DFT results

orthorhombic perovskite-structured YAlO3(100)/Rh(001) interface by r²SCAN+rVV10 (remark: this method failed a lab check: a work of adhesion's change between two substrates) -> work of separation 1.66 J/m², work of adhesion (at most twice the metal's surface energy) 1.66 J/m², contact angle 117 degrees
cubic Rb2Se(111) on a hexagonal MoTe2(0001) substrate by r²SCAN+rVV10 -> work of separation 0.217 J/m², shortest distance across 3.59 Å, interface dipole -1.32 eV
tetragonal BaTe2(101) on a cubic Cs2SnCl6(100) substrate by r²SCAN+rVV10 -> work of separation 0.20 J/m², shortest distance across 3.07 Å, interface dipole 1.23 eV
Pnma SrSnO3(001) on Cmc21 Sr2Nb2O7(010) by r²SCAN+rVV10 -> work of separation 1.16 J/m², shortest distance across 2.42 Å, interface dipole -0.0665 eV